Within r2SCAN, Zr3Ge2 [P4/mbm] is found to have a lattice constant a of 7.215 Å and a unit-cell edge length c of 3.745 Å.
Within r2SCAN, MnNa₆S₄ [P6₃mc] is found to have a shortest Mn–S distance of 2.40 Å and a shortest Na–S distance of 2.73 Å.